Simulation summary

rhombohedral CuGaNiSr in R3m, #160
functional: HSE03
D(E) averaged from about 0.2 eV below to about 0.2 eV above EF: 0.492 states/eV per atom
average Fermi velocity: 6.481 10⁵ m/s

GdZn in Pm-3m
functional: r²SCAN
remark: metallic, and in good metals electrons carry most of the heat
ratio of bulk to shear moduli (K/G): 1.91
speed of longitudinal sound waves: 3.61 km/s
shear-wave speed cs: 2.00 km/s
Debye velocity: 2.23 km/s
Debye temperature (ΘD): 234 K
amorphous limit of the lattice thermal conductivity: 0.52 W/(m K)
observed: Debye temperature 108 K (CsCl type, 298 K, diffraction, X-ray Debye-Waller factors)

monoclinic InNp2Rb3S6 in C2/m, #12
functional: r²SCAN+rVV10
calculated E_gap: 0.26 eV

orthorhombic C3TaTiW in Imm2, #44
functional: HSEsol
calculated E_gap: 0.00 eV